Computed values

According to r²SCAN, Mg4In2N (space group No. 141) has an average interband contribution to Im(ε) in the 800–2500 nm range of 22.
According to r²SCAN, Ba2Pt3Zn (space group No. 25) has an average interband contribution to Im(ε) in the 800–2500 nm range of 13.
According to r2SCAN+rVV10, Ta2Te3 (space group C2/m) has an average interband contribution to Im(ε) in the 800–2500 nm range of 12.
At the r²SCAN level, Ca6Pd5Pt (space group No. 65) shows an average interband contribution to Im(ε) in the 800–2500 nm range of 41.
At the r²SCAN level, ScCuSi (space group No. 62) shows an average interband contribution to Im(ε) in the 800–2500 nm range of 28.
At the r2SCAN+rVV10 level, Ba4AuSb2 (space group No. 166) shows an average interband contribution to Im(ε) in the 800–2500 nm range of 5.8.
According to r²SCAN, La3Pt8Sn (space group No. 160) has an average interband contribution to Im(ε) in the 800–2500 nm range of 36.
According to r²SCAN, Ru2TiIn (space group P4/mmm) has an average interband contribution to Im(ε) in the 800–2500 nm range of 16.
According to r²SCAN, LaZrAs2 (space group R-3m) has an average interband contribution to Im(ε) in the 800–2500 nm range of 7.5.
At the r²SCAN level, HfFePt2 (space group No. 139) shows an average interband contribution to Im(ε) in the 800–2500 nm range of 15.
According to r²SCAN, La2RhIrSn4 (space group Amm2) has an average interband contribution to Im(ε) in the 800–2500 nm range of 22.
At the r²SCAN level, SrCaPt2Sn4 (space group No. 38) shows an average interband contribution to Im(ε) in the 800–2500 nm range of 21.
According to r²SCAN, La3Pt2Zn2Si4 (space group Immm) has an average interband contribution to Im(ε) in the 800–2500 nm range of 27.
According to r²SCAN, TiTa6Ru2 (space group No. 12) has an average interband contribution to Im(ε) in the 800–2500 nm range of 43.
According to r²SCAN, YNi6Ge4 (space group P-6m2) has an average interband contribution to Im(ε) in the 800–2500 nm range of 35.
According to r²SCAN, HfPd2Bi (space group No. 123) has an average interband contribution to Im(ε) in the 800–2500 nm range of 22.
According to r²SCAN, BaCa2Ga2Al2 (space group No. 166) has an average interband contribution to Im(ε) in the 800–2500 nm range of 8.3.
At the r²SCAN level, Ti5Sn3As (space group No. 193) shows an average interband contribution to Im(ε) in the 800–2500 nm range of 33.
According to r²SCAN, Hf5MoZn4 (space group No. 123) has an average interband contribution to Im(ε) in the 800–2500 nm range of 33.
At the r²SCAN level, YPd5Ga2 (space group I4/mmm) shows an average interband contribution to Im(ε) in the 800–2500 nm range of 29.
At the r²SCAN level, DyCuCd (space group No. 189) shows an average interband contribution to Im(ε) in the 800–2500 nm range of 35.
According to r²SCAN, Cu3GaSe4 (space group No. 121) has an average interband contribution to Im(ε) in the 800–2500 nm range of 11.
At the r²SCAN level, YPd6Cu5 (space group No. 65) shows an average interband contribution to Im(ε) in the 800–2500 nm range of 31.
According to r²SCAN, MgPt2Au8 (space group C2/m) has an average interband contribution to Im(ε) in the 800–2500 nm range of 29.
According to r²SCAN, La2PdAl6Si4 (space group R-3m) has an average interband contribution to Im(ε) in the 800–2500 nm range of 19.
According to r²SCAN, Zr2Ni2Sn (space group P42/mnm) has an average interband contribution to Im(ε) in the 800–2500 nm range of 39.
At the r²SCAN level, NiCu4Al5 (space group No. 12) shows an average interband contribution to Im(ε) in the 800–2500 nm range of 21.
At the r²SCAN level, PrNi2Sb2 (space group No. 129) shows an average interband contribution to Im(ε) in the 800–2500 nm range of 32.
According to r²SCAN, LaNiAl (space group No. 14) has an average interband contribution to Im(ε) in the 800–2500 nm range of 35.
According to r²SCAN, Pt9Ga2Sn (space group No. 123) has an average interband contribution to Im(ε) in the 800–2500 nm range of 24.
At the r²SCAN level, WNi2Rh3 (space group No. 65) shows an average interband contribution to Im(ε) in the 800–2500 nm range of 63.
According to r²SCAN, Pt2ZrSi (space group No. 63) has an average interband contribution to Im(ε) in the 800–2500 nm range of 15.